Computed values

Q: What does r²SCAN+rVV10 give for a HfSiO4(101)/Ta(110) stack (remark: this method missed its lab check)?
A: The film material's bulk k-value (static, out-of-plane) is 11.4 and the clamped-ion bulk permittivity of the film material in the film thickness direction is 3.77.

Task: estimate the r²SCAN+rVV10 result for a SiO2(101) [P41212]/1L-HfSe2 stack, which rearranged (remark: this method missed its lab check).
Answer: film material's bulk k-value (static, out-of-plane) 4.01 and clamped-ion bulk permittivity of the film material in the film thickness direction 2.25